At the r2SCAN level, monoclinic Sr2Cu(OH)6 in No. 14 shows a single-crystal elastic constant C46 of 1.9 GPa.